[r2SCAN meta-GGA] La5CoAu2 [Pbam]: lightness in the CIE L*a*b* color space = 82, CIELAB a* = 0.00, CIELAB yellow-blue coordinate b* = 4, chroma in the CIE L*a*b* colour space = 4
[r2SCAN meta-GGA] YNi3Rh2 [Cmmm]: lightness in the CIE L*a*b* color space = 85, CIELAB a* = 0.00, CIELAB yellow-blue coordinate b* = 3, chroma in the CIE L*a*b* colour space = 3
[r2SCAN meta-GGA] Mg2Ag4Ga5 [Immm, orthorhombic]: lightness in the CIE L*a*b* color space = 90, CIELAB a* = -1, CIELAB yellow-blue coordinate b* = 0.00, chroma in the CIE L*a*b* colour space = 1
[r2SCAN meta-GGA] Zn2InAs2 [P-3m1, trigonal]: lightness in the CIE L*a*b* color space = 76, CIELAB a* = -1, CIELAB yellow-blue coordinate b* = -2, chroma in the CIE L*a*b* colour space = 2
[r2SCAN meta-GGA] Mn3Zn [P4/mmm, tetragonal]: lightness in the CIE L*a*b* color space = 72, CIELAB a* = 2, CIELAB yellow-blue coordinate b* = 1, chroma in the CIE L*a*b* colour space = 2
[r2SCAN meta-GGA] SrMg9Ag2 [I4_1/amd, tetragonal]: lightness in the CIE L*a*b* color space = 90, CIELAB a* = 1, CIELAB yellow-blue coordinate b* = -1, chroma in the CIE L*a*b* colour space = 1
[r2SCAN meta-GGA] TiPt7Ge2 [I4/mmm, tetragonal]: lightness in the CIE L*a*b* color space = 82, CIELAB a* = -4, CIELAB yellow-blue coordinate b* = 4, chroma in the CIE L*a*b* colour space = 5
[r2SCAN meta-GGA] CaPt3 [R-3m, rhombohedral]: lightness in the CIE L*a*b* color space = 84, CIELAB a* = -2, CIELAB yellow-blue coordinate b* = 6, chroma in the CIE L*a*b* colour space = 6
[r2SCAN meta-GGA] inverse perovskite Ti3InC: lightness in the CIE L*a*b* color space = 76, CIELAB a* = -1, CIELAB yellow-blue coordinate b* = -10, chroma in the CIE L*a*b* colour space = 11
[r2SCAN meta-GGA] Y2MoC2 [P4_2/mnm, tetragonal]: lightness in the CIE L*a*b* color space = 70, CIELAB a* = 6, CIELAB yellow-blue coordinate b* = 1, chroma in the CIE L*a*b* colour space = 6
[r2SCAN meta-GGA] Y3Rh2Ir [P4/mmm, tetragonal]: lightness in the CIE L*a*b* color space = 75, CIELAB a* = 6, CIELAB yellow-blue coordinate b* = 20, chroma in the CIE L*a*b* colour space = 21
[r2SCAN meta-GGA] La2TaIr4Si3 [P-4m2, tetragonal]: lightness in the CIE L*a*b* color space = 70, CIELAB a* = 2, CIELAB yellow-blue coordinate b* = -4, chroma in the CIE L*a*b* colour space = 4